{"compound": "Rb2B2Se7", "space_group": "C2/c", "method": "G₀W₀@r²SCAN", "minimum direct G0W0 band gap (r2SCAN starting point) [eV]": 3.62, "r2SCAN-based G0W0 direct–fundamental gap difference [eV]": 0.07}
{"compound": "AcTaO4", "space_group": "Cmc21", "method": "G₀W₀@r²SCAN", "minimum direct G0W0 band gap (r2SCAN starting point) [eV]": 5.36, "r2SCAN-based G0W0 direct–fundamental gap difference [eV]": 0.10}